Calculated properties

formula & space group & theory & permittivity at 633 nm (ε1) & permittivity at 633 nm (ε2) \\
\hline
Nb12Au3Al & Pmmm & r²SCAN & -7.9 & 30 \\
BaPdGa$_{2}$Ge & I4mm, #107 & r²SCAN & -2.7 & 21 \\